Computed values

| Compound | Space group | Functional | Result |
|---|---|---|---|
| monoclinic CoPd4Pt3 | C2/m | DFT (r2SCAN) | cell volume V (16 atoms) 236.0 Å³ |
| tetragonal ordered CaIn0.2Ga0.8 | P4/mmm | DFT (r2SCAN) | cell volume V (10 atoms) 250.8 Å³ |
| BeTe | F-43m | GFN1-xTB (tight binding) | cell volume V (Z = 4) 171.4 Å³ |
| monoclinic Ge2SnN4 | P21/m | PET-MAD-S 1.6+D3(BJ) (machine-learned potential) | cell volume V (Z = 2) 190.8 Å³ |
| monoclinic HfGeSiO6 | P2 | DFT-PBE | cell volume V 168.0 Å³; number of atoms in the cell 9 |
| tetragonal CuN3 | I41/amd | r2SCAN+rVV10 | cell volume V 364.2 Å³; number of formula units Z 8 |
| orthorhombic Sr2ZrHfO6 | Pmm2 | SevenNet-l3i5 (machine-learned potential) | cell volume V 145.5 Å³; number of atoms in the cell 10 |
| α-CaSiN2 | - | RPBE | cell volume V 809.6 Å³; number of atoms in the cell 64; volume per atom 12.65 Å³ |
| AlNbO4 | Imm2 | DFT-PBEsol | cell volume V 201.6 Å³; number of formula units Z 2 |
| monoclinic Ta5Nb | P2/m | DFT-PBEsol | cell volume V 105.9 Å³; number of atoms in the cell 6 |
| tetragonal WZnAl2 | I-4m2 | PET-MAD-S 1.6 (machine-learned potential) | cell volume V 116.4 Å³; number of formula units Z 2; volume per atom 14.55 Å³ |
| orthorhombic Sr5P4 | Cmce | DFT (r2SCAN) | cell volume V 1005 Å³; number of atoms in the cell 36; volume per atom 27.92 Å³ |
| orthorhombic Ta2NiB2 | Immm | DFT (r2SCAN) | cell volume V (10 atoms) 109.9 Å³ |
| trigonal RbCaTmBr6 | P-31c | r2SCAN+rVV10 | cell volume V 662.4 Å³; number of formula units Z 2; volume per atom 36.80 Å³ |
| rhombohedral Mg4STe3 | R3m | MACE-MPA-0 (machine-learned potential) | cell volume V (hexagonal axes) 754.6 Å³; number of formula units Z 3; volume per atom 31.44 Å³ |
| rhombohedral HfNbNi2 | R-3m | DFT (r2SCAN) | cell volume V (hexagonal axes, Z = 42) 2483 Å³ |
| hexagonal Ba4Co2AuZn | P-6m2 | DFT (r2SCAN) | cell volume V 299.0 Å³; number of formula units Z 1 |
| orthorhombic TiPt5 | Cmmm | PET-MAD-S 1.6 (machine-learned potential) | cell volume V 182.1 Å³; number of formula units Z 2 |
| rhombohedral LiGaSe2 | R32 | DFT-PBE | cell volume V (hexagonal axes) 1084 Å³; number of atoms in the cell 36; volume per atom 30.11 Å³ |
| monoclinic ZnGeO3 | C2/m | DFT-PBEsol | cell volume V 209.8 Å³; number of formula units Z 4; volume per atom 10.49 Å³ |
| orthorhombic LiAuO2 | Cmcm | vdW-DF2 | cell volume V (16 atoms) 219.7 Å³ |
| cubic Rb3PoF | Pm-3m | mBEEF | cell volume V (Z = 1) 181.1 Å³ |
| TlCu2O4 | I41/a | r2SCAN+U+rVV10 | cell volume V 302.7 Å³; number of atoms in the cell 28; volume per atom 10.81 Å³ |
| orthorhombic Cu3PAs | Pmm2 | PBE+D3(BJ) | cell volume V (5 atoms) 78.77 Å³; volume per atom 15.75 Å³ |
| IrCuBe2 | Fm-3m | DFT (r2SCAN) | cell volume V (Z = 4) 163.2 Å³; volume per atom 10.20 Å³ |
| orthorhombic PdAg24Sn7 | Imm2 | DFT (r2SCAN) | cell volume V (64 atoms) 1185 Å³; volume per atom 18.52 Å³ |
| tetragonal BaPd2Bi2 | P4/mmm | PET-OMat-S (machine-learned potential) | cell volume V (Z = 1) 140.0 Å³; volume per atom 28.00 Å³ |
| orthorhombic EuMn2AsN | Cmcm | DFT (r2SCAN) | cell volume V (Z = 4) 326.4 Å³ |
| rhombohedral MnAgF6 | R-3 | DFT-PBEsol | cell volume V (hexagonal axes, Z = 3) 303.3 Å³; volume per atom 12.64 Å³ |
| tetragonal V2CoOs | P4/mmm | DFT (r2SCAN) | cell volume V 51.74 Å³; number of atoms in the cell 4; volume per atom 12.94 Å³ |
| cubic Hf3SiO8 | P-43m | DFT (r2SCAN) | cell volume V 124.9 Å³; number of formula units Z 1 |
| orthorhombic BAlAs2 | Pmm2 | DFT-PBEsol | cell volume V 213.3 Å³; number of formula units Z 3 |